Calculated properties

Q: What does r2SCAN meta-GGA give for LaBe2N2 in I4_1/amd, no. 141?
A: The average volume per atom is 13.2 A^3/atom.

Task: estimate the GGA-PBE result for TaC2 in P6/mmm, no. 191 (lattice parameters set to TaB2 values).
Answer: computed E_gap 0.00 eV